When Bi₃La₁₀Sn₃ (P6̄2m) is calculated with r²SCAN, the electronic DOS at the Fermi energy is 0.59 per eV per atom.